First-principles data

When MgSnS3 [R-3] is calculated with r2SCAN+D3(BJ), the volume of the unit cell (hexagonal axes, 30 atoms) is 620.7 Å³ and the volume per atom is 20.69 Å³. We ran r²SCAN on Ca4SnBi4 [Cmce] and found that its unit cell volume is 1160 Å³, its number of atoms in the cell is 36 and its volume per atom is 32.21 Å³. When BiMnSe3 [P21/m] is calculated with GGA-PBEsol, the cell volume V is 230.5 Å³ and the number of atoms in the cell is 10. When WReS3Te [P3m1] is calculated with rVV10, the unit-cell volume is 120.3 Å³ and the number of atoms in the cell is 6. We ran r²SCAN on Lu5Sc3Te [P-62m] and found that its unit cell volume is 243.0 Å³ and its number of atoms in the cell is 9. We ran EAM (force field) on WMo3 [C2/m] and found that its volume of the conventional unit cell is 252.1 Å³ and its number of formula units Z is 4. When LiCuAl2 [Cmmm] is calculated with r²SCAN, the unit cell volume (Z = 10) is 608.8 Å³. When Li4Al2Ti5Nb4O25 [Cmc21] is calculated with r²SCAN, the unit cell volume (Z = 4) is 1829 Å³ and the volume per atom is 11.43 Å³. We ran PET-MAD-S 1.6 (machine-learned potential) on ZrIrNiSn [R3m] and found that its unit cell volume (hexagonal axes) is 199.9 Å³, its number of atoms in the cell is 12 and its volume per atom is 16.66 Å³. When Li2PtSn [F-43m] is calculated with r²SCAN, the unit cell volume is 250.7 Å³ and the number of formula units Z is 4. We ran HSE on Sr4HfTi3O12 [I4mm] and found that its conventional cell volume is 496.4 Å³, its number of formula units Z is 2 and its volume per atom is 12.41 Å³. When zinc-blende beryllium monosulfide [F-43m] is calculated with AM05, the cell volume V (8 atoms) is 114.0 Å³. We ran PET-OMat-S (machine-learned potential) on Ti4N5 [I4/m] and found that its cell volume V is 185.8 Å³ and its number of atoms in the cell is 18. When K3AlAs2O6 [P-3m1] is calculated with r²SCAN, the volume of the unit cell (12 atoms) is 178.4 Å³. We ran GGA-PBEsol on TiO [P-62m] and found that its unit cell volume (Z = 3) is 60.38 Å³. We ran r²SCAN on PbCdSSe [P4/mmm] and found that its volume of the unit cell (Z = 1) is 99.68 Å³. We ran MS2 on In3GaP2Sb2 [Amm2] and found that its conventional cell volume is 455.4 Å³ and its number of formula units Z is 2. We ran r²SCAN on tribarium tungstate [C2/m] and found that its volume of the unit cell is 338.9 Å³, its number of atoms in the cell is 20 and its volume per atom is 16.95 Å³. We ran r²SCAN on Hg2Cd2S3Se [P3m1] and found that its unit cell volume (8 atoms) is 213.3 Å³ and its volume per atom is 26.66 Å³. We ran r2SCAN+rVV10 on BaNi2Sn2O7 [I4/mmm] (remark: not the ground state) and found that its unit-cell volume is 289.8 Å³ and its number of atoms in the cell is 24. We ran r²SCAN on Sc6WO12 [R-3] and found that its cell volume V (hexagonal axes, 57 atoms) is 645.5 Å³ and its volume per atom is 11.33 Å³. When Zr2Ti2Nb2Ni9 [P1] is calculated with r²SCAN, the volume of the unit cell is 204.2 Å³, the number of atoms in the cell is 15 and the volume per atom is 13.61 Å³. We ran GGA-PBEsol on CaLa2HfO6 [R-3] and found that its unit cell volume (hexagonal axes) is 433.8 Å³, its number of formula units Z is 3 and its volume per atom is 14.46 Å³. We ran PBE+D3 on B1 indium mononitride and found that its cell volume is 101.7 Å³ and its number of formula units Z is 4.